Calculated properties

Crystal & Symmetry & Method & Remark & Result \\
\hline
NaHSe & Cc & r2SCAN & doubtful: it relaxed to a cell whose proportions differ from the given one's by over 8% & unit-cell volume (Z = 4) 297.7 Å³; volume per atom 24.81 Å³ \\
Bi8Se3 & R-3m & optB86b-vdW & - & unit-cell volume (hexagonal axes) 1065 Å³; number of formula units Z 3 \\
AlB2-type lutetium diboride & P6/mmm & LDA & - & unit-cell volume (3 atoms) 31.78 Å³; volume per atom 10.59 Å³ \\
K2NiH5 & P4/mmm & r2SCAN & - & unit-cell volume 114.3 Å³; number of formula units Z 1 \\